Simulation summary

Crystal; Space group; Method; Pugh ratio (K/G); Longitudinal acoustic velocity [km s⁻¹]; Transverse sound velocity [km s⁻¹]; Debye-averaged speed of sound [km s⁻¹]; T_Debye [K]; Minimal lattice thermal conductivity (k_min) [W/(m K)]
Ba3SnO; Imma, No. 74; r2SCAN+rVV10; 1.58; 3.72; 2.18; 2.41; 226; 0.44